LiYbCu2P2 [P-3m1] by r2SCAN => density of states at the Fermi energy including spin-orbit interaction 0.98 per eV per atom